| Compound | Space group | Theory | Result |
|---|---|---|---|
| RbLiGeF6 | P312 | HSE06 | cell volume (9 atoms) 142.3 Å³ |
| sodium yttrium manganese sulfide Na$_3$Y$_3$MnS$_8$ | R$\bar{3}$m, rhombohedral | r2SCAN | unit-cell volume (hexagonal axes, 45 atoms) 1038 Å³; volume per atom 23.07 Å³ |
| Nd-Cu-Al compound NdCuAl$_3$ | I4mm, tetragonal | MACE-MPA-0 (machine-learned potential) | unit cell volume (Z = 2) 191.1 Å³ |
| NaInP | P-1 | PBEsol | volume of the conventional unit cell 148.7 Å³; number of atoms in the cell 6; volume per atom 24.79 Å³ |
| Pd$_3$Pt$_3$Ge$_2$Si | Amm2, orthorhombic | MACE-MPA-0 (machine-learned potential) | unit cell volume 273.6 Å³; number of atoms in the cell 18 |
| Li6S2HI | C2 | MACE-MPA-0 (machine-learned potential) | unit-cell volume (Z = 2) 367.9 Å³ |
| erbium copper germanide ErCuGe | P6$_3$mc, hexagonal | PBEsol | volume of the unit cell 106.1 Å³; number of formula units Z 2; volume per atom 17.69 Å³ |
| Rh-Al compound RhAl$_3$ | Pnma, orthorhombic | optPBE-vdW | unit cell volume (16 atoms) 257.9 Å³; volume per atom 16.12 Å³ |